First-principles data

Within r²SCAN, W₃VB₄ in Pmm2, orthorhombic is found to have a N(EF) of 0.41 per eV per atom.